DFT results

La<sub>2</sub>Ru<sub>2</sub>GeSi (P4mm), P = 2 GPa by HSE06 hybrid DFT → DOS near E<sub>F</sub> (about ±0.2 eV) 0.638 states/eV per atom